DFT results

AgCuAl2S4 in I-42m, antisite Ag on the Cu sublattice (Ag_Cu), in the growth environment that most promotes this defect by r²SCAN with HSE06 band edges → formation energy with the Fermi level at midgap 0.19 eV